{"formula": "Sn2GeSiO8", "sg": "Imm2", "case": "(100) surface, 9.7 Å film", "xc": "MS-PBEl", "surface electron affinity [eV]": 5.4}